Simulation summary

r²SCAN with spin–orbit coupling gives SrBiO3 (No. 12) (remark: The undoped crystal's own electrons and holes change the coefficient by 10 μV/K or more up to 10¹⁸ per cm³ at 600 K and up to 10¹⁹ at 900 K, and the second set's often at heavier doping and lower temperature too. Those values, of which some even have their sign reversed, hang on the gap, and on giving electrons and holes the same relaxation time. r2SCAN usually makes a gap too narrow. HSE06 gives these bands a gap of 0.97 eV) an undoped conductivity-to-relaxation-time ratio in the third most conductive principal direction at 300 K of 4.1e-05 ×10¹⁸ per Ω m s, an undoped conductivity-to-relaxation-time ratio in the third most conductive principal direction at 600 K of 0.026 ×10¹⁸ per Ω m s and an undoped conductivity-to-relaxation-time ratio in the third most conductive principal direction at 900 K of 0.30 ×10¹⁸ per Ω m s. r²SCAN predicts that the 121Sb Mössbauer resonance in Mg2Au8Sb (No. 12) has an isomer shift (IS) at the Sb site relative to InSb of -3.48 mm/s, a Sb quadrupole interaction eQV_zz of -2.74 mm/s, a V_zz at the Sb nucleus of 6.25 ×10²¹ V/m² and an EFG asymmetry (Sb) of 0.77. HSE gives CoSn(PO4)2 (P21/m) a theoretical direct band gap of 3.58 eV and a theoretical fundamental gap including spin–orbit effects of 3.55 eV. r²SCAN predicts that YMg11Au (No. 12) has a V_zz at the Y nucleus of 1.63 ×10²¹ V/m² and an EFG asymmetry (Y) of 0.92.